Rh4Sn3Te (space group Pm) / HSE06 / theoretical E_gap with SO coupling: 0.00 eV